compound & symmetry & method & remark & result \\
\hline
trigonal Sc$_6$Ga$_2$BAl$_3$N$_{12}$ & P31m, no. 157 & DFT-PBEsol & - & unit cell volume (24 atoms) 287.5 Å³ \\
orthorhombic ordered Li$_2$Sn$_{0.5}$Si$_{0.5}$P$_2$ & Amm2, no. 38 & MACE-MPA-0 (machine-learned potential) & doubtful: it relaxed to a cell whose proportions differ from the given one's by over 8% & volume of the unit cell 366.4 Å³; number of atoms in the cell 20; volume per atom 18.32 Å³ \\
rocksalt InN & - & DFT-r2SCAN & - & cell volume V 101.4 Å³; number of formula units Z 4 \\
KO & P42/mnm & PET-MAD-S 1.6+D3(BJ) (machine-learned potential) & doubtful: it relaxed to a cell whose proportions differ from the given one's by over 8% & unit cell volume (8 atoms) 157.2 Å³ \\
rhombohedral BiSbSTe$_2$ & R3m, no. 160 & r²SCAN+rVV10 & - & unit-cell volume (hexagonal axes, 15 atoms) 464.1 Å³; volume per atom 30.94 Å³ \\
tetragonal Sr$_2$Cu$_3$Co$_2$N$_3$ & P4mm, no. 99 & DFT-r2SCAN & - & volume of the unit cell 158.8 Å³; number of atoms in the cell 10; volume per atom 15.88 Å³ \\
BaSnO3 & Cmcm & DFT-r2SCAN & - & volume of the conventional unit cell (20 atoms) 291.7 Å³; volume per atom 14.59 Å³ \\
hawleyite (CdS) & - & PBE+D4 & - & cell volume (8 atoms) 204.6 Å³; volume per atom 25.58 Å³ \\
monoclinic SrSe$_2$ & C2/c, no. 15 & PET-OMat-S (machine-learned potential) & - & volume of the conventional unit cell (12 atoms) 361.8 Å³; volume per atom 30.15 Å³ \\
trigonal LaZrBiO6 & P312, trigonal & DFT-PBEsol & - & volume of the conventional unit cell (9 atoms) 135.6 Å³; volume per atom 15.06 Å³ \\
orthorhombic Al$_3$InPAsSb$_2$ & Amm2, no. 38 & OFR2 & - & volume of the conventional unit cell 421.4 Å³; number of formula units Z 2 \\
tetragonal YMgRh$_4$Ga$_2$ & P4/mmm, no. 123 & DFT-r2SCAN & - & unit cell volume 121.4 Å³; number of atoms in the cell 8 \\
trigonal RuAl$_5$ & P-3m1, no. 164 & MS0 & - & cell volume V 93.47 Å³; number of atoms in the cell 6 \\
V3Ni10Al & C2/m & DFT-r2SCAN & - & unit cell volume (56 atoms) 618.2 Å³; volume per atom 11.04 Å³ \\
tetragonal TiCu$_2$Al & P4/mmm, no. 123 & DFT-PBEsol & - & cell volume 53.41 Å³; number of atoms in the cell 4 \\
tetragonal In$_2$ZnSnSe$_4$ & I-42m, no. 121 & SevenNet-0 (machine-learned potential) & - & unit cell volume (16 atoms) 445.0 Å³ \\
cubic CuBC$_4$N$_4$ & P-43m, no. 215 & DFT-r2SCAN & - & unit cell volume (Z = 1) 156.2 Å³ \\
ZnSnAsSb & Cc & AM05 & - & unit cell volume 460.8 Å³; number of formula units Z 4 \\
tetragonal YZnGa$_2$ & P4/mmm, no. 123 & WC & - & volume of the conventional unit cell (4 atoms) 73.32 Å³ \\
hexagonal Sc$_6$CuTeSe & P-62m, no. 189 & MACE-MPA-0 (machine-learned potential) & - & unit-cell volume (18 atoms) 377.9 Å³; volume per atom 20.99 Å³ \\
rhombohedral Na$_2$Ca$_2$Br$_3$Cl$_3$ & R3, no. 146 & DFT-r2SCAN & - & unit cell volume (hexagonal axes) 859.2 Å³; number of formula units Z 3; volume per atom 28.64 Å³ \\
monoclinic Cd$_2$Ti$_2$SnO$_8$ & C2/m, no. 12 & DFT-HSE06 & - & conventional cell volume 326.5 Å³; number of formula units Z 2 \\
tetragonal Co$_2$AgAl & P4/mmm, no. 123 & EAM (force field) & - & conventional cell volume (4 atoms) 56.63 Å³ \\
tetragonal Zn$_4$P$_2$BrCl & I-4, no. 82 & DFT-PBEsol & - & unit-cell volume 353.8 Å³; number of formula units Z 2 \\
triclinic C$_{16}$H$_{16}$CuN$_2$O$_{10}$ & P-1, no. 2 & r²SCAN+rVV10 & - & cell volume V 421.2 Å³; number of atoms in the cell 45 \\
monoclinic Mn$_4$N$_3$ & P2$_1$, no. 4 & DFT-r2SCAN & - & unit-cell volume (Z = 2) 145.5 Å³; volume per atom 10.39 Å³ \\
monoclinic PdNi$_5$ & C2/m, no. 12 & EAM (force field) & - & volume of the unit cell (12 atoms) 139.9 Å³ \\
CsRbTe3 & Cmc21 & r²SCAN+rVV10 & - & conventional cell volume 854.6 Å³; number of formula units Z 4 \\
A-type Sc$_2$O$_3$ & - & rigid-ion Morse (force field) & - & unit cell volume (5 atoms) 58.74 Å³; volume per atom 11.75 Å³ \\
orthorhombic BaPd$_2$Ga & Pnma, no. 62 & r²SCAN+rVV10 & - & unit cell volume (Z = 4) 340.2 Å³ \\
BPO4 & P2/c & DFT-r2SCAN & - & volume of the unit cell 351.4 Å³; number of atoms in the cell 36 \\
cubic LaPt & Pm-3m, no. 221 & DFT-r2SCAN & - & conventional cell volume 48.78 Å³; number of atoms in the cell 2 \\